Computed values

formula	space group	method	result
Li2MgHgN2	R3m	PET-OMat-S (machine-learned potential)	unit cell volume (hexagonal axes) 217.3 Å³; number of atoms in the cell 18; volume per atom 12.07 Å³
ordered InP0.5As0.5	P-4m2, #115	GFN1-xTB (tight binding)	cell volume V 218.3 Å³; number of atoms in the cell 8
HgZn3Si21P3	P-3m1, #164	r2SCAN+rVV10	cell volume (Z = 2) 1134 Å³; volume per atom 20.25 Å³
BIBO (bismuth triborate)	-	optB86b-vdW	unit cell volume (20 atoms) 222.4 Å³; volume per atom 11.12 Å³
MoRhNi	P63/mmc	PBEsol	cell volume 78.88 Å³; number of atoms in the cell 6
LaAsSe	Pnma, #62	r2SCAN	unit-cell volume 310.1 Å³; number of formula units Z 4
ZrTi2GeO8	Cmm2	HSE06	cell volume V (24 atoms) 255.6 Å³
Er7Si2Po2	Imm2, #44	r2SCAN	unit cell volume (Z = 2) 594.4 Å³; volume per atom 27.02 Å³